First-principles data

Calculations on monoclinic Bi1 Cu2 S4 Y1 [Pm, no. 6] with r²SCAN yield a total spin moment of 0.00 μB/formula unit.
Calculations on Ca2PtSi [Cmcm] with GGA-PBE yield a total spin moment of 0.00 μB/formula unit.
Calculations on 3R β-In2Se3 with r2SCAN+rVV10 yield a total magnetic moment of 0.00 μB per formula unit.
Calculations on orthorhombic Co5 Ir1 Ni6 [Immm, no. 71] with r²SCAN yield a net moment per formula unit of 14.80 μB.
With HSEsol, we obtain for tetragonal Al1 Li1 Te4 Zn2 [I-4, no. 82] a net magnetic moment of 0.00 μB per formula unit.
With r2SCAN+rVV10, we obtain for Na8I3Br4 [C2/m] a total magnetic moment of 0.90 μB/formula unit.
With r²SCAN, we obtain for triclinic Ge1 Y4 [P-1, no. 2] a magnetic moment of 0.00 μB per formula unit.
With r2SCAN+rVV10, we obtain for tetragonal Ca1 Pb4 Se5 [I4/m, no. 87] a net moment of 0.00 μB/formula unit.
With GGA-PBE, we obtain for monoclinic Cr1 Mn2 Se3 [C2/m, no. 12] (remark: another spin order may be lower) a magnetic moment of 0.95 μB/formula unit.
With GGA-PBEsol, we obtain for tetragonal Ba1 Ge1 Mn1 [P4/nmm, no. 129] (remark: doubtful: it relaxed to a cell whose proportions differ from the given one's by over 8%; other calculations of this phase find no net moment) a net magnetic moment per f.u. of 2.28 μ_B.
With r2SCAN+U, we obtain for rhombohedral Cr1 Nb3 O24 P6 [R3, no. 146] a magnetic moment of 3.00 μB per formula unit.
With r2SCAN+rVV10, we obtain for FeGaTe2 [C2/m] a magnetic moment per formula unit of 0.00 μB.
Calculations on TiMo [Cmmm] with r²SCAN yield a magnetic moment of 0.00 μB/formula unit.
Calculations on orthorhombic Al1 Co1 Mo1 Ni1 [Pmmm, no. 47] with DFT-LDA (remark: another spin order may be lower) yield a total magnetic moment per formula unit of 0.71 μB.
With GGA-PBEsol, we obtain for trigonal F6 In1 Mn1 V1 [P-31c, no. 163] (remark: another spin order may be lower) a total magnetic moment of 7.00 μB per formula unit.
With r2SCAN+rVV10, we obtain for rhombohedral As4 Ga2 In2 Te1 Zn1 [R3m, no. 160] a magnetic moment of 0.00 μB/formula unit.